| compound | space group | system | method | surface EA (G0W0) [eV] | IP (G0W0, most stable surface) [eV] |
|---|---|---|---|---|---|
| MgS | F-43m | (110) surface | G0W0 from r2SCAN, with the vacuum from r2SCAN | 2.59 | 8.16 |